Formula  Symmetry  Method  Result
DyO2H2Cl  P2_1/m, monoclinic  r2SCAN+rVV10  elastic constant C46 5.7 GPa
MnYSrSe4  P2_1/m, monoclinic  r2SCAN+rVV10  elastic constant C11 88.4 GPa; elastic constant C12 34.1 GPa; elastic constant C13 25.1 GPa; elastic constant C22 75.7 GPa; elastic constant C23 30.3 GPa; elastic constant C33 83.8 GPa
TeSO4  Cc, monoclinic  r2SCAN meta-GGA  elastic constant C11 63.9 GPa; elastic constant C12 6.4 GPa; elastic constant C13 20.8 GPa; elastic constant C22 73.4 GPa; elastic constant C23 -0.6 GPa; elastic constant C33 42.2 GPa
C-type RhP3O9  Cc  r2SCAN meta-GGA  elastic constant C46 10.9 GPa
La3Zr2TaN6  C2/m  r2SCAN meta-GGA  elastic constant C11 350 GPa; elastic constant C12 86.7 GPa; elastic constant C13 141 GPa; elastic constant C22 352 GPa; elastic constant C23 142 GPa; elastic constant C33 349 GPa
Ti3Nb2Mo2  C2/m  r2SCAN meta-GGA  elastic constant C46 -24.8 GPa
Au2MnF8  P2_1/c, monoclinic  r2SCAN+U  elastic constant C44 15.0 GPa; elastic constant C55 22.0 GPa; elastic constant C66 5.4 GPa; elastic constant C15 -0.4 GPa; elastic constant C25 -2.3 GPa; elastic constant C35 6.4 GPa
AuNa3O2  P4_2/mnm, tetragonal  r2SCAN meta-GGA  elastic constant C11 69.9 GPa; elastic constant C12 51.1 GPa; elastic constant C13 20.0 GPa; elastic constant C33 80.6 GPa; elastic constant C44 9.7 GPa; elastic constant C66 40.5 GPa
Zn2CuCa  Cmcm, orthorhombic  r2SCAN meta-GGA  elastic constant C11 94.7 GPa; elastic constant C12 33.0 GPa; elastic constant C13 54.2 GPa; elastic constant C22 55.6 GPa; elastic constant C23 22.1 GPa; elastic constant C33 95.9 GPa
Mn3TeO8  P1, triclinic  r2SCAN+U  elastic constant C24 -29.1 GPa; elastic constant C25 -10.2 GPa; elastic constant C26 -27.4 GPa; elastic constant C34 -1.6 GPa; elastic constant C35 -16.1 GPa; elastic constant C36 -4.9 GPa
Pd6MoNb  Pmm2, orthorhombic  r2SCAN meta-GGA  elastic constant C44 80.6 GPa; elastic constant C55 66.8 GPa; elastic constant C66 43.6 GPa
ZnAgPdLa  R3m, rhombohedral  r2SCAN meta-GGA  elastic constant C11 125 GPa; elastic constant C12 66.3 GPa; elastic constant C13 55.7 GPa; elastic constant C33 95.7 GPa; elastic constant C44 23.4 GPa; elastic constant C14 1.4 GPa
Ti2O3F  Pnnm  r2SCAN+U  elastic constant C11 345 GPa; elastic constant C12 197 GPa; elastic constant C13 138 GPa; elastic constant C22 302 GPa; elastic constant C23 136 GPa; elastic constant C33 367 GPa
RhVSi  Pnma, orthorhombic  r2SCAN meta-GGA  elastic constant C11 244 GPa; elastic constant C12 150 GPa; elastic constant C13 138 GPa; elastic constant C22 274 GPa; elastic constant C23 123 GPa; elastic constant C33 370 GPa
BiPd5Se  P4/mmm, tetragonal  r2SCAN meta-GGA  elastic constant C11 166 GPa; elastic constant C12 113 GPa; elastic constant C13 117 GPa; elastic constant C33 170 GPa; elastic constant C44 31.1 GPa; elastic constant C66 11.8 GPa
Bi4Ti3Y  Fmmm, orthorhombic  r2SCAN meta-GGA  elastic constant C11 155 GPa; elastic constant C12 39.1 GPa; elastic constant C13 37.6 GPa; elastic constant C22 138 GPa; elastic constant C23 49.2 GPa; elastic constant C33 146 GPa